Computed values

Calculations on a 2D slab of monoclinic PtHf3S8 (space group P2/m) (number of layers: 1) with r2SCAN+D3(BJ) yield a cleavage energy of 0.33 J m-2. With r2SCAN+D3(BJ), we obtain for a 2D slab of trigonal InSbSe3 (space group P3m1) (2 layers thick) a cleavage energy of 0.35 J m-2. Calculations on a 2D slab of monoclinic TiHfTe4 (space group P2/m) (2 layers thick) with optB88-vdW yield a cleavage energy of 0.39 J m-2. Calculations on a 2D slab of monoclinic Sn4HfSSe9 (space group Cm) (2 layers thick) with rVV10 yield a cleavage energy of 0.41 J m-2. With rVV10, we obtain for a 2D slab of trigonal Al2Mg2Se3Te2 (space group P-3m1) (number of layers: 1) a cleavage energy of 0.31 J m-2. With HSE06+D3, we obtain for a 2D slab of monoclinic Mo2S3Te (space group C2/m) (2 layers thick) a cleavage energy of 0.36 J m-2. With r2SCAN+D3(BJ)+SOC, we obtain for a 2D slab of triclinic Bi2ZnF12 (space group P-1) (2 layers thick) a cleavage energy of 0.28 J m-2. Calculations on a 2D slab of orthorhombic GaInSe2 (space group Pmm2) (number of layers: 1) with vdW-DF2 yield a cleavage energy of 0.22 J m-2. Calculations on a 2D slab of hexagonal NbS2 (space group P-6m2) (3 layers thick) with DFT-LDA yield a cleavage energy of 0.31 J m-2. Calculations on a 2D slab of rhombohedral HfS2 (space group R-3m) (4 layers thick) with r2SCAN+D3(BJ) yield a cleavage energy of 0.35 J m-2. Calculations on a sheet of Cu2SnCl6 (space group R3) (1 layer) with HSE06+D3 yield a cleavage energy of 0.18 J m-2. Calculations on a 2D slab of trigonal TeAsCl (space group P3m1) (2 layers thick) with rVV10 yield a cleavage energy of 0.67 J m-2. Calculations on a 2D slab of monoclinic Sn2GeS2Se4 (space group C2/m) (2 layers thick) with r2SCAN+D3(BJ)-ATM yield a cleavage energy of 0.26 J m-2. With rVV10, we obtain for a sheet of Sn3GeSSe7 (space group Cm) (2 layers) a cleavage energy of 0.41 J m-2. With rVV10, we obtain for a 2D slab of monoclinic Sn3Se3S (space group P2_1/m) (2 layers thick) a cleavage energy of 0.65 J m-2. With r2SCAN+D3(BJ), we obtain for a sheet of YZnPS (space group R-3m) (2 layers) a cleavage energy of 0.31 J m-2. Calculations on a 2D slab of orthorhombic AuF2 (space group Cmce) (2 layers thick) with r2SCAN+D3(BJ) yield a cleavage energy of 0.43 J m-2. Calculations on a 2D slab of monoclinic Hf3S4SeTe (space group Cm) (2 layers thick) with rVV10 yield a cleavage energy of 0.36 J m-2. Calculations on a 2D slab of rhombohedral InGeTe (space group R-3m) (2 layers thick) with rVV10 yield a cleavage energy of 0.35 J m-2. With vdW-DF3-opt2, we obtain for a sheet of Zr2TiSe6 (space group P-31m) (2 layers) a cleavage energy of 0.37 J m-2. Calculations on a 2D slab of rhombohedral SiTe (space group R-3m) (number of layers: 1) with r2SCAN+rVV10 yield a cleavage energy of 0.30 J m-2. With rev-vdW-DF2, we obtain for a sheet of GaSe (space group C2/m) (2 layers) a cleavage energy of 0.27 J m-2. With rVV10, we obtain for a sheet of PdTa2Te6 (space group C2/m) (2 layers) a cleavage energy of 0.47 J m-2. With r2SCAN+D3(BJ), we obtain for a 2D slab of orthorhombic AlInS3 (space group Cmc2_1) (3 layers thick) a cleavage energy of 0.31 J m-2.